First-principles data

monoclinic Al2Zn7Ag2 [C2/m] was studied in r²SCAN, where its energy above the ground-state hull equals 68 meV atom⁻¹, its cohesive energy equals 2.07 eV per atom, its DOS at E_F equals 0.23 per eV per atom, its bare Sommerfeld coefficient equals 5.8 mJ/(mol K²) and its crystallographic density D_x equals 6.97 g/cm³.

Within PBEsol+DMFT, monoclinic Ir2VSe6 [C2/m] is found to have a γ_el of 41.535 mJ/(mol K²).

Within PBEsol+DMFT, Ru2ZnAl3 [Cmmm] is found to have a γ_el of 5.670 mJ/(mol K²).

Within r²SCAN, harmonic, monoclinic Fe6GeB2 [C2/m] is found to have an upper-to-lower edge frequency ratio of the lowest phonon band gap (r2SCAN, 1 if no gap) of 1.42, a zero-point energy (r2SCAN) of 55.7 meV atom⁻¹ and a lattice vibrational entropy (r2SCAN, T = 298 K) of 201.6 J/(mol K).

rhombohedral AlCu2Co [R3m] was studied in PBEsol+DMFT, where its γ_el equals 11.688 mJ/(mol K²).

tetragonal NiTa8Si3 [P422] was studied in PBEsol+DMFT, where its γ_el equals 21.49 mJ/(mol K²).

Within r²SCAN, orthorhombic Sn7Ru2La3 [Cmmm] is found to have an energy above the ground-state hull of 20 meV atom⁻¹, a cohesive energy of 4.55 eV per atom, a DOS at E_F of 0.56 per eV per atom, a bare Sommerfeld coefficient of 15.7 mJ/(mol K²), a crystallographic density D_x of 7.74 g/cm³ and a formation enthalpy with spin-orbit coupling of -0.614 eV per atom.

Within r²SCAN, hexagonal Mn5Y12C15 [P-62m] is found to have an energy above the ground-state hull of 0.0 meV atom⁻¹, a cohesive energy of 6.06 eV per atom, a DOS at E_F of 0.32 per eV per atom, a bare Sommerfeld coefficient of 24.3 mJ/(mol K²) and a crystallographic density D_x of 5.23 g/cm³.

Within r²SCAN, K2EuF6 [Immm] is found to have a heat capacity at constant volume (50 K) of 46.8 J/(mol K), a heat capacity at constant volume (100 K) of 117.0 J/(mol K), a heat capacity at constant volume (200 K) of 182.7 J/(mol K), a heat capacity at constant volume (298 K) of 203.4 J/(mol K), a heat capacity at constant volume (600 K) of 218.7 J/(mol K) and a heat capacity at constant volume (1000 K) of 222.3 J/(mol K).

Within r²SCAN+rVV10, tetragonal BiSnIn2 [P4/mmm] is found to have an energy above the ground-state hull of 108 meV atom⁻¹, a cohesive energy of 2.74 eV per atom, a DOS at E_F of 0.47 per eV per atom, a bare Sommerfeld coefficient of 4.40 mJ/(mol K²), a crystallographic density D_x of 8.38 g/cm³ and a formation enthalpy with spin-orbit coupling of 0.088 eV per atom.

BaTb2ZnO5 [Pnma] was studied in r²SCAN, where its vibrational entropy S_vib at T = 50 K equals 18.9 J/(mol K), its vibrational entropy S_vib at T = 100 K equals 64.8 J/(mol K), its vibrational entropy S_vib at T = 200 K equals 154.8 J/(mol K), its vibrational entropy S_vib at T = 298 K equals 225.0 J/(mol K), its vibrational entropy S_vib at T = 600 K equals 367.2 J/(mol K) and its vibrational entropy S_vib at T = 1000 K equals 478.8 J/(mol K).

monoclinic Ca2SiF8 [C2/m] was studied in r²SCAN, where its vibrational entropy S_vib at T = 50 K equals 14 J/(mol K), its vibrational entropy S_vib at T = 100 K equals 55 J/(mol K), its vibrational entropy S_vib at T = 200 K equals 146 J/(mol K), its vibrational entropy S_vib at T = 298 K equals 226 J/(mol K), its vibrational entropy S_vib at T = 600 K equals 393 J/(mol K) and its vibrational entropy S_vib at T = 1000 K equals 527 J/(mol K).

Within r²SCAN, low-temperature Sn2Ni3 is found to have an energy above the ground-state hull of 0.0 meV atom⁻¹, a cohesive energy of 4.31 eV per atom, a DOS at E_F of 0.58 per eV per atom, a bare Sommerfeld coefficient of 6.90 mJ/(mol K²), a crystallographic density D_x of 9.25 g/cm³ and a formation enthalpy with spin-orbit coupling of -0.213 eV per atom. Measurements on Sn2Ni3 (phase not stated) find a formation enthalpy of -155 kJ/mol, or -0.321 eV/atom (293 K).

cubic Ru2FeTa [Fm-3m] was studied in r²SCAN, where its energy above the ground-state hull equals 0.0 meV atom⁻¹, its cohesive energy equals 6.62 eV per atom, its DOS at E_F equals 0.24 per eV per atom, its bare Sommerfeld coefficient equals 2.28 mJ/(mol K²), its crystallographic density D_x equals 12.54 g/cm³ and its formation enthalpy with spin-orbit coupling equals -0.316 eV per atom.

Within r²SCAN, tetragonal Pt2HfY2 [P4/mbm] is found to have an energy above the ground-state hull of 97 meV atom⁻¹, a cohesive energy of 6.22 eV per atom, a DOS at E_F of 0.80 per eV per atom, a bare Sommerfeld coefficient of 9.40 mJ/(mol K²), a crystallographic density D_x of 11.03 g/cm³ and a formation enthalpy with spin-orbit coupling of -1.018 eV per atom.

Within r²SCAN+rVV10, tetragonal SnMgAg2Te4 [I-42m] is found to have a heat capacity at constant volume (50 K) of 99.2 J/(mol K), a heat capacity at constant volume (100 K) of 154.4 J/(mol K), a heat capacity at constant volume (200 K) of 185.6 J/(mol K), a heat capacity at constant volume (298 K) of 192.8 J/(mol K), a heat capacity at constant volume (600 K) of 197.6 J/(mol K) and a heat capacity at constant volume (1000 K) of 199.2 J/(mol K).

Within r²SCAN, monoclinic Al3W4V2C3 [C2/c] is found to have an energy above the ground-state hull of 102 meV atom⁻¹, a cohesive energy of 6.45 eV per atom, a DOS at E_F of 0.65 per eV per atom, a bare Sommerfeld coefficient of 18.5 mJ/(mol K²), a crystallographic density D_x of 10.36 g/cm³ and a formation enthalpy with spin-orbit coupling of -0.196 eV per atom.

ε-dititanium nitride (Ti2N) was studied in PBEsol+DMFT, where its γ_el equals 4.275 mJ/(mol K²).

tetragonal RhCrV2 [P4/mmm] was studied in r²SCAN, where its energy above the ground-state hull equals 51 meV atom⁻¹, its cohesive energy equals 4.81 eV per atom, its DOS at E_F equals 0.66 per eV per atom, its bare Sommerfeld coefficient equals 6.20 mJ/(mol K²) and its crystallographic density D_x equals 8.11 g/cm³.

SnVO2 [R-3m] was studied in r²SCAN, where its energy above the ground-state hull equals 133 meV atom⁻¹, its cohesive energy equals 5.29 eV per atom, its DOS at E_F equals 0.19 per eV per atom, its bare Sommerfeld coefficient equals 1.84 mJ/(mol K²), its crystallographic density D_x equals 6.19 g/cm³ and its formation enthalpy with spin-orbit coupling equals -1.874 eV per atom.

perovskite calcium zirconium sulfide (CaZrS3) [Pnma] was studied in r²SCAN, where its heat capacity at constant volume (50 K) equals 28.5 J/(mol K), its heat capacity at constant volume (100 K) equals 69.5 J/(mol K), its heat capacity at constant volume (200 K) equals 104.0 J/(mol K), its heat capacity at constant volume (298 K) equals 114.5 J/(mol K), its heat capacity at constant volume (600 K) equals 122.0 J/(mol K) and its heat capacity at constant volume (1000 K) equals 123.5 J/(mol K).

Within r²SCAN+rVV10, non-crystalline (Ta2O5)0.397(TiO2)0.529(Bi2O3)0.074 (remark: a learned potential made the glass) is found to have a vibrational contribution to the entropy at 300 K of 2.39 k_B per atom and a zero point energy E_ZP of 71.0 meV atom⁻¹.

Within PBEsol+DMFT, orthorhombic Al2NiV2B2 [Cmmm] ((001) in-plane biaxial strain of -3%, no out-of-plane cell relaxation) is found to have a γ_el of 10.262 mJ/(mol K²).

cubic manganese (Mn) [Im-3m] was studied in r²SCAN, where its energy above the ground-state hull equals 0.0 meV atom⁻¹, its cohesive energy equals 3.23 eV per atom, its DOS at E_F equals 0.71 per eV per atom, its bare Sommerfeld coefficient equals 1.67 mJ/(mol K²) and its crystallographic density D_x equals 6.11 g/cm³. As measured, it has a density of 6.28 g/cm³ (δ). As measured, Mn (I-43m) has a cohesive energy of 2.92 eV per atom (0 K) and a Sommerfeld coefficient of 14 mJ/(mol K²) (low-temperature calorimetry).